Q: What does PBEsol give for cadmium(II) oxide (Fm$\bar{3}$m)?
A: The cell volume V is 104.3 Å³ and the number of formula units Z is 4.

Q: What does HSE06 give for Hf$_2$N$_2$Se (P$\bar{3}$m1)?
A: The cell volume V is 73.75 Å³ and the number of formula units Z is 1.

Q: What does PBEsol give for Lu$_6$TeO$_{12}$ (R$\bar{3}$)?
A: The cell volume V (hexagonal axes, 57 atoms) is 728.1 Å³.

Q: What does PBE0 give for Zn$_4$Se$_2$STe (Pm)?
A: The cell volume V is 189.3 Å³ and the number of formula units Z is 1.

Q: What does rev-vdW-DF2 give for platinum ditelluride (Pa$\bar{3}$)?
A: The cell volume V (12 atoms) is 295.4 Å³ and the volume per atom is 24.61 Å³.

Task: estimate the r2SCAN result for Au$_3$Hg$_2$In$_3$Se$_8$ (P$\bar{4}$).
Answer: cell volume V (16 atoms) 450.0 Å³

Q: What does rev-vdW-DF2 give for HfNb$_2$B$_2$N$_2$ (R$\bar{3}$m)?
A: The cell volume V (hexagonal axes) is 217.1 Å³ and the number of formula units Z is 3.

Q: What does PET-OMAD-S (machine-learned potential) give for Sc$_2$Hf$_3$N$_4$ (P$\bar{3}$m1)?
A: The cell volume V is 112.6 Å³ and the number of formula units Z is 1.

Task: estimate the r2SCAN result for Cu$_3$ScO$_6$ (Cmmm).
Answer: cell volume V (20 atoms) 202.8 Å³

Q: What does PBEsol give for RhPt$_4$ (I4/m)?
A: The cell volume V (10 atoms) is 147.1 Å³.

Q: What does SCAN+rVV10 give for KHgCl3 (Pm-3m)?
A: The cell volume V is 143.5 Å³, the number of atoms in the cell is 5 and the volume per atom is 28.70 Å³.

Q: What does r2SCAN give for WMo$_3$C$_4$ (P6$_3$/mmc)?
A: The cell volume V is 168.0 Å³ and the number of formula units Z is 2.

Q: What does MACE-MPA-0 (machine-learned potential) give for Li$_4$SrP$_2$ (R$\bar{3}$m)?
A: The cell volume V (hexagonal axes, Z = 3) is 376.5 Å³.

Task: estimate the r2SCAN result for Ta$_3$Mo$_2$Bi$_2$ (I4/mmm).
Answer: cell volume V (Z = 2) 296.9 Å³

Task: estimate the HSE06 result for LuCuSn (P6$_3$/mmc).
Answer: cell volume V (Z = 2) 125.9 Å³

Q: What does r2SCAN give for Ru2GeSi (P4/mmm)?
A: The cell volume V is 52.04 Å³ and the number of atoms in the cell is 4.

Q: What does r2SCAN give for Pt$_3$Cu$_4$Sn (P$\bar{1}$)?
A: The cell volume V (Z = 1) is 113.0 Å³.

Q: What does r2SCAN give for NaGdTiO$_4$ (P$\bar{4}$2$_1$m)?
A: The cell volume V is 354.5 Å³, the number of formula units Z is 4 and the volume per atom is 12.66 Å³.

Task: estimate the HSEsol result for ordered Ba$_{0.5}$Sr$_{0.5}$HgO$_2$ (R$\bar{3}$m).
Answer: cell volume V (hexagonal axes, 24 atoms) 511.7 Å³

Q: What does r2SCAN give for Ca$_5$Ga$_9$ (Cmcm)?
A: The cell volume V (Z = 4) is 1211 Å³.

Q: What does PBEsol give for PbHgSe$_2$ (P4/mmm)?
A: The cell volume V (8 atoms) is 202.4 Å³.

Task: estimate the LDA result for MgZrRh (P4/nmm).
Answer: cell volume V (6 atoms) 104.3 Å³

Q: What does PET-OMat-S+D3(BJ) (machine-learned potential) give for LaAlS$_3$ (I$\bar{4}$m2)?
A: The cell volume V (Z = 2) is 254.6 Å³.

Task: estimate the r2SCAN result for LiZrIn$_6$ (P4/mmm).
Answer: cell volume V 178.9 Å³ and number of atoms in the cell 8

Task: estimate the r2SCAN+SOC result for CsSnFBr2 (P21/m).
Answer: cell volume V (Z = 2) 319.4 Å³ and volume per atom 31.94 Å³

Q: What does HSE03 give for TiMo$_3$ (Immm)?
A: The cell volume V is 246.3 Å³ and the number of atoms in the cell is 16.

Task: estimate the r2SCAN+D3(BJ)-ATM+SOC result for KCdYF6 (P312).
Answer: cell volume V 161.5 Å³ and number of atoms in the cell 9

Task: estimate the PBEsol result for ordered Ge$_{0.5}$Sn$_{0.5}$O$_2$ (P2/c).
Answer: cell volume V 126.5 Å³, number of atoms in the cell 12 and volume per atom 10.54 Å³

Task: estimate the r2SCAN result for α-lead difluoride.
Answer: cell volume V (12 atoms) 190.5 Å³ and volume per atom 15.88 Å³

Q: What does LDA give for ordered Mg$_{0.5}$Zn$_{0.5}$F$_2$ (Cmmm)?
A: The cell volume V is 128.9 Å³ and the number of atoms in the cell is 12.

Task: estimate the r2SCAN+D3(BJ) result for ordered InSe$_{0.75}$S$_{0.25}$ (R3m).
Answer: cell volume V (hexagonal axes) 689.5 Å³ and number of atoms in the cell 24

Task: estimate the PBEsol result for LaCu$_3$S$_3$ (R$\bar{3}$).
Answer: cell volume V (hexagonal axes) 761.0 Å³, number of atoms in the cell 42 and volume per atom 18.12 Å³